With r2SCAN meta-GGA, we obtain for the (011) surface of Hf2ZrTa2Fe2Os5Ir3Al5 (space group C2) (no spin) (remark: may be polar) a surface energy per unit area of 3.1 J/m^2.
With r2SCAN meta-GGA, we obtain for the (02-27) Sr$_3$Lu$_4$O$_9$ surface (space group #146) a surface energy per unit area of 1.2 J/m^2.
With r2SCAN meta-GGA, we obtain for the (12-31) surface of Li2O (space group P-6) (remark: perhaps lowered by a distortion) a surface energy per unit area of 0.8 J/m^2.
With r2SCAN+rVV10, we obtain for the (110) surface of CdSc2Se4 (space group Fd-3m) (ending in half a plane of Sc over Se) a surface energy per unit area of 1.0 J/m^2.
With r2SCAN meta-GGA, we obtain for the (111) InSi$_4$P surface (space group #5) (remark: may be polar) a surface energy per unit area of 0.8 J/m^2.
Calculations on the (001) dinickel boride surface (space group #62) (9.3 Å thick layer) with PET-OMat-S (machine-learned potential) yield a surface energy per unit area of 2.2 J/m^2.
With HSE06 hybrid DFT, we obtain for the (110) ZrIrCuAl surface (space group #216) (4.4 Å thick layer) (remark: doubtful: it includes the strain energy of another functional's geometry) a surface energy per unit area of 1.7 J/m^2.
Calculations on the (001) surface of Ta3As (space group C2/c) (ending in Ta over Ta and Ta) with r2SCAN meta-GGA yield a surface energy per unit area of 1.8 J/m^2.
Calculations on the (111) FeGa$_2$ surface (space group #123) with r2SCAN meta-GGA yield a surface energy per unit area of 1.5 J/m^2.
Calculations on the (010) trilithium tantalate surface (space group #12) (7.6 Å thick layer) with r2SCAN meta-GGA yield a surface energy per unit area of 1.7 J/m^2.
Calculations on the (110) Hf$_2$NiAg$_3$ surface (space group #99) (4.8 Å thick layer) with DFT (PBEsol) yield a surface energy per unit area of 1.5 J/m^2.
Calculations on the (210) La$_2$InGe$_2$ surface (space group #127) with r2SCAN+rVV10 yield a surface energy per unit area of 1.0 J/m^2.
With r2SCAN meta-GGA, we obtain for the (100) NaLaTc$_2$O$_6$ surface (space group #26) (remark: may be polar) a surface energy per unit area of 1.4 J/m^2.
With r2SCAN meta-GGA, we obtain for the (210) Cu$_4$B$_4$TeSe$_7$ surface (space group #3) a surface energy per unit area of 0.3 J/m^2.
Calculations on the (10-11) Ta$_7$WSi$_{16}$ surface (space group #152) with DFT (PBEsol) yield a surface energy per unit area of 2.2 J/m^2.
With r2SCAN meta-GGA, we obtain for the (011) olivine-type calcium thiosilicate surface a surface energy per unit area of 0.7 J/m^2.